Computed values

Within r²SCAN, Heusler Ni2TiGa is found to have a unit cell volume (16 atoms) of 198.4 Å³ and a volume per atom of 12.40 Å³.
Sn4Ge3Si5 (Cm) was studied in GFN1-xTB (tight binding), where its cell volume (Z = 2) equals 646.2 Å³.
trigonal Ni7AuSn8 (P-3m1, trigonal) was studied in r²SCAN, where its cell volume V (16 atoms) equals 282.8 Å³.
Within PBEsol, orthorhombic ScAuGa (Pnma, orthorhombic) is found to have a unit cell volume (Z = 4) of 214.4 Å³ and a volume per atom of 17.86 Å³.
Within HSE06, AuCu3-type LuGa3 is found to have a unit cell volume (4 atoms) of 74.11 Å³ and a volume per atom of 18.53 Å³.
tetragonal GeTi3O8 (P-4m2, tetragonal) was studied in GFN1-xTB (tight binding) (remark: doubtful: it relaxed to a cell whose proportions differ from the given one's by over 8%), where its unit cell volume (Z = 1) equals 122.1 Å³ and its volume per atom equals 10.18 Å³.
monoclinic Mg3Zn3S2Se4 (Cm, monoclinic) was studied in SevenNet-l3i5 (machine-learned potential), where its cell volume V equals 578.4 Å³, its number of formula units Z equals 2 and its volume per atom equals 24.10 Å³.
Within PBEsol, Nd2FeCrO6 (P4/mmm) is found to have a volume of the unit cell of 108.1 Å³ and a number of atoms in the cell of 10.